Computed values

Task: estimate the PBEsol on HSE06 bands + spin-orbit coupling result for rutile germanium oxide.
Answer: one-third of the trace of the electron mobility tensor at 300 K 402.2 cm²/(V s), electron mobility (⊥ c, 300 K) 351.2 cm²/(V s) and μe,∥c (300 K) 504.1 cm²/(V s)

Q: What does PBEsol on HSE06 bands + spin-orbit coupling give for YAlN2 (space group P3m1, #156) ((0001) in-plane biaxial strain of +2%)?
A: The one-third of the trace of the electron mobility tensor at 300 K is 327.5 cm²/(V s), the mean mobility of electrons parallel to the strained plane at T = 300 K is 375.8 cm²/(V s) and the out-of-plane electron mobility at 300 K under in-plane strain is 230.8 cm²/(V s).

Q: What does PBEsol on HSE06 bands + spin-orbit coupling give for BeZnS2 (space group P3m1, #156)?
A: The one-third of the trace of the electron mobility tensor at 300 K is 78.50 cm²/(V s), the electron mobility (⊥ c, 300 K) is 82.73 cm²/(V s), the μe,∥c (300 K) is 70.05 cm²/(V s), the mean mobility of electrons parallel to the strained plane at T = 300 K is 82.73 cm²/(V s), the out-of-plane electron mobility at 300 K under in-plane strain is 70.05 cm²/(V s) and the direction-averaged hole drift mobility at 300 K is 52.52 cm²/(V s).